Formula	Symmetry	Theory	Result
HgCdSe2	I-42d	rSCAN	cell volume V 469.1 Å³; number of atoms in the cell 16; volume per atom 29.32 Å³
NbO$_2$SrTe	P4/mmm, tetragonal	MACE-MPA-0 (machine-learned potential)	unit cell volume (Z = 1) 100.6 Å³
CuO$_2$Zn	P4/mmm, tetragonal	MACE-MPA-0 (machine-learned potential)	volume of the conventional unit cell 39.48 Å³; number of formula units Z 1; volume per atom 9.870 Å³
AuPt$_2$	Fd$\bar{3}$m, cubic	r2SCAN+rVV10	unit-cell volume (24 atoms) 403.3 Å³
LiMnRu$_2$	R$\bar{3}$m, rhombohedral	PET-OMat-S (machine-learned potential)	conventional cell volume (hexagonal axes, Z = 3) 146.5 Å³; volume per atom 12.21 Å³
OPb$_3$Sr	P4/nmm, tetragonal	r2SCAN	cell volume V 262.4 Å³; number of atoms in the cell 10
HfPd$_6$Zn	P4/mmm, tetragonal	r2SCAN	cell volume V 121.5 Å³; number of formula units Z 1
Ba$_2$O$_4$Si	P2$_1$/m, monoclinic	MACE-MPA-0 (machine-learned potential)	unit cell volume (14 atoms) 261.7 Å³; volume per atom 18.69 Å³
Pb$_2$SeTe$_3$Zn$_2$	P$\bar{4}$m2, tetragonal	PBEsol	unit cell volume 268.4 Å³; number of formula units Z 1
Ba$_2$N$_2$Zn	I4/mmm, tetragonal	PBEsol	cell volume (Z = 2) 219.1 Å³
Se$_2$TaTe$_2$W	P$\bar{6}$m2, hexagonal	PBE+D3(BJ)	unit cell volume 134.8 Å³; number of atoms in the cell 6; volume per atom 22.46 Å³
ThZnPN	R-3m	r2SCAN+rVV10	unit cell volume (hexagonal axes, Z = 6) 433.0 Å³; volume per atom 18.04 Å³